Task: estimate the HSE06 result for BaAg2S2 (space group P-3m1).
Answer: magnetic moment 0.00 μB/formula unit